{"formula": "zircon-type ScVO4", "sg": "I41/amd", "case": "gap: G0W0, wavelength: 589, thickness: 500", "xc": "r2SCAN with independent particles and G0W0's gap, at long wavelengths", "zero-frequency IPA refractive index n(0)": 2.11, "zero-frequency birefringence at the independent-particle level": 0.157}
{"formula": "thallium yttrium scandium telluride Tl3Y2ScTe6", "sg": "C2/m", "xc": "r2SCAN+rVV10 shifted to the HSE06 gap", "n_∞": 3.03, "high-frequency dielectric constant": 9.19, "index of refraction at 589 nm": 3.57, "Δn(λ → ∞)": 0.096, "refractive-index anisotropy at 589 nm": 0.080, "lowest photon energy with direct absorption coefficient α_dir ≥ 1 μm⁻¹ [eV]": 2.04}
{"formula": "lithium iron tungsten oxide Li2FeW2O8", "sg": "P-1", "xc": "r2SCAN+U", "nearest-neighbour W–O distance [Å]": 1.76, "nearest-neighbour Li–O distance [Å]": 1.99, "nearest-neighbour Fe–O distance [Å]": 2.04}
{"formula": "cesium indium arsenide Cs2InAs", "sg": "Amm2", "xc": "r2SCAN+rVV10 shifted to the HSE06 gap", "n_∞": 2.95, "high-frequency dielectric constant": 8.70, "index of refraction at 589 nm": 2.90, "Δn(λ → ∞)": 0.594, "refractive-index anisotropy at 589 nm": 1.419, "lowest photon energy with direct absorption coefficient α_dir ≥ 1 μm⁻¹ [eV]": 0.67}
{"formula": "silver zirconium telluride Ag2ZrTe3", "sg": "C2/m", "case": "hole transport", "xc": "r2SCAN with spin–orbit coupling", "remark": "The undoped crystal's own electrons and holes change the coefficient by 10 μV/K or more up to 10¹⁹ per cm³ at 600 K and up to 10²⁰ at 900 K, and the second set's often at heavier doping and lower temperature too. Those values hang on the gap, and on giving electrons and holes the same relaxation time. r2SCAN usually makes a gap too narrow", "Seebeck coefficient α for a doping density of 1e+18/cm³ at 900 K [μV/K]": 63, "Seebeck coefficient α for a doping density of 1e+19/cm³ at 900 K [μV/K]": 185, "Seebeck coefficient α for a doping density of 1e+20/cm³ at 900 K [μV/K]": 270, "Seebeck coefficient α for a doping density of 1e+21/cm³ at 900 K [μV/K]": 121}
{"formula": "tantalum niobium carbide Ta2Nb2C3", "sg": "R-3m", "xc": "DFT-r2SCAN", "heat of formation [eV/atom]": -0.69}
{"formula": "ScRuAl", "sg": "Pnma", "xc": "DFT-r2SCAN", "per-atom electron population of the occupied Sc(3d) states": 1.7, "band center ε_3d − E_F of occupied Sc states [eV]": -2.16, "per-atom electron population of the occupied Ru(4d) states": 7.7, "band center ε_4d − E_F of occupied Ru states [eV]": -2.18, "per-atom electron population of the occupied Al(3p) states": 2.1, "band center ε_3p − E_F of occupied Al states [eV]": -3.21}
{"formula": "cubic AlAs(100) on top of cubic GaSb(110)", "xc": "r2SCAN+rVV10", "interfacial work of separation [J m⁻²]": 1.12, "d_min (film–substrate) [Å]": 2.39, "dipole potential step across the interface [eV]": 0.98}
{"formula": "BiSb3Se6", "sg": "Pm", "xc": "rVV10", "lowest zone-center optical phonon frequency (negative if imaginary) [cm⁻¹]": 41.32}
{"formula": "UOBr4", "sg": "I4/m", "xc": "r2SCAN+rVV10", "single-crystal elastic constant C11 [GPa]": 15.6, "single-crystal elastic constant C12 [GPa]": 11.1, "single-crystal elastic constant C13 [GPa]": 7.2, "single-crystal elastic constant C33 [GPa]": 180, "single-crystal elastic constant C44 [GPa]": 8.5, "single-crystal elastic constant C66 [GPa]": 10.1}
{"formula": "InNbB2O6", "sg": "Pmn2_1", "case": "conduction electrons", "xc": "r2SCAN with spin–orbit coupling", "maximum PF/τ at 300 K with a Seebeck coefficient of at least 100 μV/K in magnitude [×10¹⁰ W/(m K² s)]": 4.7}
{"formula": "intermetallic HfPtNiCu", "sg": "Pmmm", "xc": "r2SCAN+SOC", "mean density of states in a window of roughly ±0.2 eV centred on E_F [states/eV per atom]": 0.689, "average Fermi velocity [10⁵ m/s]": 3.138}